Simulation summary

Calculations on full-Heusler Co<sub>2</sub>FeGe (T = 300 K) with r²SCAN yield a median mean free path Λ of thermal energy carriers of 23 nm, a median v<sub>g</sub> (heat carriers) of 2.5 km s⁻¹ and a median relaxation time of heat-carrying phonons of 9.3 ps.
With PBEsol+DMFT at 600 K with a fixed double counting, paramagnetic, we obtain for CoPd11Si6 (Amm2) (double counting: fixed, bands: pbesol, kelvin: 600) a DMFT gap in the paramagnetic phase of 0.0 eV, a DFT+DMFT mass enhancement factor of 1.81, a DMFT-calculated electronic heat capacity coefficient per f.u. of 31.0 mJ/(mol K²), a largest persistent on-site moment along one axis in the paramagnetic DMFT solution of 0.78 μ_B and a largest equal-time local moment ⟨m_z²⟩^(1/2) from dynamical mean-field theory (DMFT) of 1.52 μ_B.
Calculations on AgCu<sub>2</sub>GaO<sub>4</sub> (No. 121) with LAK yield a magnetic moment of 0.3 μB per atom.
With r2SCAN+rVV10, we obtain for AlSiSe<sub>3</sub> (No. 162) a 298 K rms displacement ⟨u_c²⟩^(1/2) of aluminum atoms of 0.136 Å, an rms thermal displacement of Al atoms normal to the c axis at 298 K of 0.093 Å, a 298 K rms displacement ⟨u_c²⟩^(1/2) of silicon atoms of 0.120 Å, an rms thermal displacement of Si atoms normal to the c axis at 298 K of 0.083 Å, a 298 K rms displacement ⟨u_c²⟩^(1/2) of selenium atoms of 0.122 Å and an rms thermal displacement of Se atoms normal to the c axis at 298 K of 0.088 Å.